Simulation summary

[DFT (r2SCAN)] Ba2MgSi2O7 (P-42_1m, #113), (201) surface plane: surface formation energy = 1.1 J/m^2
[r2SCAN+rVV10] Sc6SnTe5 (C2/m): Sc 3d partial density of states at the Fermi level per eV per Sc atom = 1.02, Sn 5s partial density of states at the Fermi level per eV per Sn atom = 0.005, Sn 5p partial density of states at the Fermi level per eV per Sn atom = 0.081, Te 5s partial density of states at the Fermi level per eV per Te atom = 0.005, Te 5p partial density of states at the Fermi level per eV per Te atom = 0.060
[DFT (r2SCAN)] Hf2Ga/AlGaN2(000-1) contact: specific interfacial energy = -2.32 J/m^2
[hybrid DFT (HSE06)] ordered BaGe2.5Si1.5O9 (P-6, #174): theoretical energy gap = 5.3 eV
[r2SCAN+U] Li3TiV3O8 (C2/m, #12): electron band mass = 2.10 m0
[DFT (r2SCAN)] BaPr2MnS5 (I4/mcm): shortest Mn–S bond length = 2.33 angstrom, shortest Pr–S bond length = 2.81 angstrom, shortest Ba–S bond length = 3.42 angstrom
[DFT (r2SCAN)] La3RuAl3Ge2 (P-62m, #189): EFG Vzz (La) = 4.55 ×10²¹ V/m², EFG asymmetry parameter η at the La site = 0.72, magnitude of e²qQ/h at the La site = 22.6 MHz, highest ν_NQR(La) = 4.59 MHz, EFG Vzz (Ru) = -4.29 ×10²¹ V/m², EFG asymmetry parameter η at the Ru site = 0.00
[DFT (r2SCAN)] Cu5Si2 (P-42c, #112): density = 7.22 g/cm3, energy above the convex hull of competing phases = 60 meV/atom, cohesive energy Ec = 4.13 eV atom⁻¹, density of states at the Fermi energy = 0.28 per eV per atom
[r2SCAN+rVV10] single-layer phosphorene/tantalum nitride (110) (remark: the sheet didn't stay whole): unrelaxed separation energy per unit area = 2.60 J/m^2, interlayer distance = 2.41 angstrom, work function Φ of the contact = 4.35 eV, sheet-induced vacuum level shift = 0.203 eV
[r2SCAN shifted to the HSE06 gap] Ho2HfS5 (Pnma) (remark: 4f levels left out): theoretical onset energy in excess of the band gap Eg = 0.51 eV, threshold energy for direct absorption of 10 per micrometer = 3.27 eV, α_direct at λ = 589 nm = 0.12 per μm, ideal solar conversion efficiency of a 0.5 micron thick PV cell without phonon-assisted absorption = 11.0 %
[HSE06+SOC] K3Si(NO3)F6 (P6_3/mmc, #194), conduction-band electrons (remark: The electrons are so heavy that they may hop rather than move in bands, which the calculation assumes): maximum PF/τ at 300 K = 4.2 ×10¹⁰ W/(m K² s), maximum PF/τ at 600 K = 4.3 ×10¹⁰ W/(m K² s), maximum PF/τ at 900 K = 3.4 ×10¹⁰ W/(m K² s)
[r2SCAN+rVV10 with HSE06 band edges] anti-Ruddlesden–Popper Ca4Bi2O, hydrogen at an interstitial site: transition level (-/+) above Ev = 0.29 eV, transition level (-/+) below Ec = 1.14 eV
[r2SCAN+rVV10] K2Sr3Br8 (C2/m, #12): elastic constant C11 = 21.8 GPa, elastic constant C12 = 9.5 GPa, elastic constant C13 = 10.6 GPa, elastic constant C22 = 22.0 GPa, elastic constant C23 = 12.5 GPa, elastic constant C33 = 22.8 GPa
[r2SCAN+U] CsMnMo2O8 (C2/m, #12): hole effective mass mh* at 7° from the (100) normal = 12 m0, hole mass along the b-axis = 39 m0
[DFT (r2SCAN)] La2HfO4 (R-3m): mean atomic volume = 17 Å³/atom
[r2SCAN+SOC] MnMoTeO6 (P21212): magnetocrystalline anisotropy (MCA) = 0.014 meV per magnetic atom